Computed values

## F-terminated diamond(111) with an YGe overlayer
DFT-r2SCAN results
interfacial energy per unit area (γ_int): -5.91 J m⁻²

## tetragonal Zr5Ru4Zn in P4/mmm, #123
DFT-r2SCAN results
product of resistivity and electron mean free path along the least favourable axis: 68.4 ×10⁻¹⁶ Ω m²

## cubic Ti3ZnN in Pm-3m, #221, single silver impurity atom
DFT-r2SCAN results
remark: it replaces Zn
solution energy E_sol at solute saturation: 0.11 eV
volume change: 2.1 Å³ per solute atom

## monoclinic Sc2PtSn in P21/m, #11
DFT-r2SCAN results
bulk modulus K: 103 GPa